{"formula": "NiAl with Cu on 4 of 10 Ni sites", "xc": "r2SCAN meta-GGA", "volume change vs. the unreacted elements [%]": -9.25, "formation enthalpy [eV/atom]": -0.515, "energy above competing phases [eV/atom]": 0.015}
{"formula": "Ni2Al3:Sb (6 Sb_Al per 12 Al sites)", "xc": "r2SCAN meta-GGA", "remark": "it fails the test of stability", "volume change vs. the unreacted elements [%]": -7.59, "formation enthalpy [eV/atom]": -0.321, "energy above competing phases [eV/atom]": 0.15}
{"formula": "Pd8Sb3:Ga (1 Ga_Sb per 12 Sb sites)", "xc": "r2SCAN meta-GGA", "volume change vs. the unreacted elements [%]": -13.8, "formation enthalpy [eV/atom]": -0.466, "energy above competing phases [eV/atom]": 0.0032}
{"formula": "AgAl:Cu (1 Cu_Ag per 10 Ag sites)", "xc": "r2SCAN meta-GGA", "volume change vs. the unreacted elements [%]": -0.399, "formation enthalpy [eV/atom]": -0.0166, "energy above competing phases [eV/atom]": 0.029}
{"formula": "AuPb3:Zn (3 Zn_Au per 8 Au sites)", "xc": "r2SCAN meta-GGA", "remark": "it fails the test of stability", "volume change vs. the unreacted elements [%]": -0.0574, "formation enthalpy [eV/atom]": -0.00481, "energy above competing phases [eV/atom]": 0.052}
{"formula": "Co3Sn2:Zn (2 Zn_Sn per 8 Sn sites)", "xc": "r2SCAN meta-GGA", "volume change vs. the unreacted elements [%]": -8.26, "formation enthalpy [eV/atom]": 0.0552, "energy above competing phases [eV/atom]": 0.070}
{"formula": "AgIn2:Au (2 Au_Ag per 8 Ag sites)", "xc": "r2SCAN meta-GGA", "volume change vs. the unreacted elements [%]": -4.12, "formation enthalpy [eV/atom]": -0.0858, "energy above competing phases [eV/atom]": 0.025}
{"formula": "AuIn2:Bi (4 Bi_In per 14 In sites)", "xc": "r2SCAN meta-GGA", "volume change vs. the unreacted elements [%]": -0.24, "formation enthalpy [eV/atom]": -0.1950, "energy above competing phases [eV/atom]": 0.0347}
{"formula": "Cu11Sb3 with Ni on 4 of 22 Cu sites", "xc": "r2SCAN meta-GGA", "volume change vs. the unreacted elements [%]": -13.4, "formation enthalpy [eV/atom]": 0.0414, "energy above competing phases [eV/atom]": 0.12}
{"formula": "Ni3In7:Fe (3 Fe_Ni per 6 Ni sites)", "xc": "r2SCAN meta-GGA", "remark": "it fails the test of stability", "volume change vs. the unreacted elements [%]": -7.05, "formation enthalpy [eV/atom]": -0.0162, "energy above competing phases [eV/atom]": 0.0751}
{"formula": "AgIn2 with Fe substituted for 4 of the 8 Ag atoms and Al for 5 of the 16 In atoms", "xc": "r2SCAN meta-GGA", "remark": "it fails the test of stability", "volume change vs. the unreacted elements [%]": -4.35, "formation enthalpy [eV/atom]": 0.0563, "energy above competing phases [eV/atom]": 0.15}
{"formula": "Ni3Sn with Au substituted for 5 of the 18 Ni atoms and In for 2 of the 6 Sn atoms", "xc": "r2SCAN meta-GGA", "remark": "it fails the test of stability", "volume change vs. the unreacted elements [%]": -12.4, "formation enthalpy [eV/atom]": -0.0858, "energy above competing phases [eV/atom]": 0.073}
{"formula": "AuPb2 with Fe on 2 of 8 Au sites", "xc": "r2SCAN meta-GGA", "remark": "it fails the test of stability", "volume change vs. the unreacted elements [%]": -2.29, "formation enthalpy [eV/atom]": 0.0273, "energy above competing phases [eV/atom]": 0.0895}
{"formula": "PdAl2:Sn (6 Sn_Al per 14 Al sites)", "xc": "r2SCAN meta-GGA", "volume change vs. the unreacted elements [%]": 1.29, "formation enthalpy [eV/atom]": -0.550, "energy above competing phases [eV/atom]": 0.087}
{"formula": "Cu3Sn with Fe substituted for 12 of the 30 Cu atoms and Al for 5 of the 10 Sn atoms", "xc": "r2SCAN meta-GGA", "volume change vs. the unreacted elements [%]": -6.89, "formation enthalpy [eV/atom]": -0.0556, "energy above competing phases [eV/atom]": 0.0543}
{"formula": "AuSb2 with Ni substituted for 2 of the 8 Au atoms and Sn for 3 of the 16 Sb atoms", "xc": "r2SCAN meta-GGA", "volume change vs. the unreacted elements [%]": -7.51, "formation enthalpy [eV/atom]": -0.115, "energy above competing phases [eV/atom]": 0.0049}